- tetragonal FeAcN₂ [P4/nmm, tetragonal]: mBJ theoretical difference between the lowest direct gap and the fundamental band gap in mBJ 0.00 eV